Crystal & Space group & System & Functional & Remark & Result \\
\hline
non-crystalline silicon aluminum oxynitride (Al/(Si+Al) = 0.47, N/(N+O) = 0.37) & - & - & r2SCAN+rVV10 & a learned potential made the glass; this method failed its lab check; its conductivities tend to be low & thermal conductivity (Allen-Feldman, 300 K) 1.26 W m⁻¹ K⁻¹; heat diffusivity at room temperature 0.579 mm²/s \\
BiBeNb & Cmcm & - & r2SCAN+rVV10 & - & λ at the reflectance dip 720 nm; reflectance at the dip 47 % \\
Ni5Pt & P-6m2 & (0001) in-plane biaxial strain of +1.5%, no out-of-plane cell relaxation & PET-OMat-S (machine-learned potential) & - & minimum optical phonon frequency ω_min at the Γ point (imaginary modes negative) 49.49 cm-1 \\
Pb6SSe3Te2 & Pmm2 & - & GGA-PBEsol & doubtful: the gap is so narrow that the bands may be crossed or inverted & calculated direct gap Eg,dir 0.134 eV \\